- Ti2Si (space group I4/mcm), (100) surface, ending in half a plane of Si over Ti: r²SCAN electron work function 4.1 eV
- tetragonal Fe2B (space group I4/mcm), (332) surface: r²SCAN electron work function 4.6 eV [experiment: Fe2B (I4/mcm): work function = 3.3 eV]
- Ti3AlC(110) surface (space group Pm-3m), terminated by 2 Ti, with TiAlC beneath: r²SCAN electron work function 3.2 eV
- Ca4Ir8As7 (space group P21/m), (100) surface, ending in Ca over As: r²SCAN electron work function 3.4 eV
- Ca9Ge3N2(10-11) surface (space group P-3m1), Ca3Ge3-terminated, with Ca6N2 beneath: r²SCAN electron work function 3.0 eV
- Tb3Sb2Te(10-1) surface (space group C2/c): r2SCAN+rVV10 electron work function 3.5 eV
- Th3P4-type La3Te4(100) surface, La-terminated, with 2 Te beneath: r2SCAN+rVV10 electron work function 2.7 eV
- YCo2B2 (space group I4/mmm), (001) surface, no spin: r²SCAN electron work function 2.2 eV